crystal & space group & case & functional & remark & result \\
\hline
In$_5$As$_3$S$_3$ & No. 25 & - & hybrid DFT (HSE06) & - & volume 28.8 Å^3/atom \\
NaAcSe2 & R-3m & - & r2SCAN+rVV10 & - & calculated bandgap 2.65 eV \\
Ag$_7$V$_2$O$_2$Cl$_9$ & No. 71 & - & r2SCAN+U+rVV10 & - & crystallographic density D$_x$ 5.16 g/cm^3; total DOS at the Fermi energy 0.169 per eV per atom \\
Ag$_4$CuI$_4$Br & No. 4 & - & DFT (r2SCAN) & - & electronic contribution to the dielectric constant from r2SCAN 4.80 \\
LuPb$_3$ & No. 221 & - & PBEsol with the coupling to phonons & - & γ 11.68 mJ/(mol K²) \\
Sc$_2$Co$_3$Si & No. 194 & without spin polarization & DFT (r2SCAN) & - & crystallographic density D$_x$ 6.14 g/cm^3; E$_{coh}$ per atom 4.96 eV atom⁻¹; total DOS at the Fermi energy 0.723 per eV per atom \\
Ba$_2$CeZrO$_6$ & No. 12 & - & DFT (r2SCAN) & - & volume 16.0 Å^3/atom \\
LaCu$_3$O$_4$ & No. 223 & - & DFT (PBE) & - & magnetic moment 0.00 μB/atom \\
Ni$_3$Se$_4$O$_{10}$Cl$_2$ & No. 12 & - & DFT (r2SCAN) & - & crystallographic density D$_x$ 4.36 g/cm^3; energy above the lowest-energy combination of other phases -2 meV/atom; E$_{coh}$ per atom 3.83 eV atom⁻¹ \\
NbCuRhAl & No. 99 & - & r2SCAN+SOC & - & calculated bandgap 0.00 eV \\
AgLi & No. 141 & cell parameters taken from AgAl & DFT (PBEsol) & - & average DOS within approximately ±0.2 eV of the Fermi level 0.329 states/eV per atom; avg. Fermi velocity v$_F$ 8.685 10⁵ m/s; directionally averaged bare plasma frequency 6.690 eV; ω$_p$ (basal plane) 6.107 eV; free-carrier plasma energy in the c direction 7.725 eV; product of resistivity and electron mean free path, averaged over directions 10.68 10⁻¹⁶ Ω m² \\
KSnAs3O6 & R3 & - & DFT (r2SCAN) & - & formation enthalpy -1.41 eV atom⁻¹ \\
CdHgS2 & Cm & - & DFT (PBE) & doubtful: it includes the strain energy of another functional's geometry & formation enthalpy -0.39 eV atom⁻¹ \\
Ge2InScTe5 & P3m1 & - & DFT (LDA) & - & calculated bandgap 0.00 eV \\
NaAlH4 & I41/a & - & hybrid DFT (HSE06) & - & high-frequency dielectric constant ε$_∞$ 3.02; lowest zone-centre optical mode frequency 121 cm^-1; highest zone-centre vibrational frequency including the LO shift 1810 cm^-1 \\
LaMgPt & No. 189 & - & r2SCAN, from the Fermi surface & - & mean plasma frequency 3.21 eV \\